DFT results

Compound, Symmetry, Functional, Result
LaNb3O9, Pmma, GGA-PBEsol, total magnetic moment per formula unit 0.00 μB
Ga₁₂P₆Rb₄Sb₄Zn, I-43m, r²SCAN, total spin moment 0.00 μB/formula unit